r2SCAN+U gives triclinic BiVO(PO4) (No. 2) a conduction-band density-of-states effective mass of 2.5 m_0, an effective conduction band density of states (300 K) of 9.8e+19 cm^-3, an energy separation to the next conduction band of the same spin of 0.73 eV, a m*_DOS,h of 32 m_0, a N_v at room temperature of 4.6e+21 cm^-3 and a splitting between the top valence band and the next same-spin band of 0.01 eV.
r2SCAN+rVV10, corrected for spin-orbit coupling predicts that Heusler Ru2TiSn has a calculated direct band gap of 0.23 eV.
r²SCAN predicts that tetragonal YRuIr2B (No. 123) (remark: metallic, and in good metals electrons carry most of the heat) has a B/G of 1.70, a longitudinal elastic wave velocity (v_l) of 5.56 km/s, a transverse sound velocity of 3.19 km/s, an average acoustic velocity of 3.54 km/s, a characteristic Debye temperature Θ of 431 K and an amorphous limit of the lattice thermal conductivity of 1.1 W/(m·K).
HSE06+SOC gives n-type carriers in orthorhombic RbKS (No. 62) a maximum S²σ/τ at 600 K of 6.4 ×10¹⁰ W/(m K² s) and a maximum S²σ/τ at 900 K of 11 ×10¹⁰ W/(m K² s).
HSE06+SOC predicts that n-type carriers in trigonal TeSe2 (No. 164) has a thermoelectric power (TEP) at room temperature with doping of 1e+18 per cubic centimetre of -178 μV/K, a thermoelectric power (TEP) at room temperature with doping of 1e+19 per cubic centimetre of -70 μV/K and a thermoelectric power (TEP) at room temperature with doping of 1e+20 per cubic centimetre of -37 μV/K.
r2SCAN+rVV10 with HSE06 band edges gives chlorine replacing selenium in 2H ε-gallium selenide (2g (0, 0, 0.35)) a ZPL (h⁺ capture at q = 0) of 1.12 eV, a relaxation energy for hole capture in charge state 0 of 0.66 eV, an average vibrational quantum for hole capture by a center of charge 0 of 15 meV, a lower bound on the Huang–Rhys factor S for hole capture in charge state 0 of 44.8, a classical hole capture barrier (q = 0) of 0.08 eV and a peak emission energy E_em for hole capture at charge 0 (if radiative) of 0.46 eV.
r²SCAN gives tetragonal Ag2Ga2Bi (No. 127) an absorptive part of the interband relative permittivity at 0.5 eV of 133, an absorptive part of the interband relative permittivity at 0.75 eV of 107, an absorptive part of the interband relative permittivity at 1 eV of 77, an absorptive part of the interband relative permittivity at 1.25 eV of 55, an absorptive part of the interband relative permittivity at 1.5 eV of 39 and an absorptive part of the interband relative permittivity at 2 eV of 24.
r2SCAN+D3(BJ) predicts that ZrTiSe2S2 (P2/m) (+1.5% biaxial strain in the (100) plane, other dimensions held) has a ΔE vs. the undeformed cell of 4.590 meV atom⁻¹ and a ⟨σ_∥⟩ (tension positive) of 2.297 GPa.
r2SCAN+U predicts that tetragonal La2Cu2O5 (No. 84) has a n(La 5d) per atom summed over filled states of 1.2, a VBM-referenced center of mass of the occupied La 5d partial DOS of -3.00 eV, a n(La 4f) per atom summed over filled states of 0.2, a VBM-referenced center of mass of the occupied La 4f partial DOS of -1.94 eV, a n(Cu 3d) per atom summed over filled states of 9.3 and a VBM-referenced center of mass of the occupied Cu 3d partial DOS of -3.93 eV.
r²SCAN predicts that tetragonal Ca2RhPt3Al4 (No. 115) has a small-sphere absorption in water over the 400–700 nm range of 24 μm²/μm³ and a small-sphere absorption in water over the 700–1350 nm range of 4.6 μm²/μm³.
r²SCAN gives rhombohedral Cd4ZnS5 (No. 160) an average volume of cadmium atoms by Bader partitioning of 20.4 Å^3, an average volume of zinc atoms by Bader partitioning of 14.5 Å^3 and an average volume of sulfur atoms by Bader partitioning of 29.2 Å^3.
r2SCAN+U predicts that ZnCoP2O7 (P21/c) has a root-mean-square displacement of zinc atoms along a at 298 K of 0.076 angstrom, an rms vibrational amplitude of Zn in the b direction at 298 K of 0.073 angstrom, a root-mean-square displacement of zinc along the c axis at 298 K of 0.094 angstrom, a root-mean-square displacement of cobalt atoms along a at 298 K of 0.076 angstrom, an rms vibrational amplitude of Co in the b direction at 298 K of 0.071 angstrom and a root-mean-square displacement of cobalt along the c axis at 298 K of 0.086 angstrom.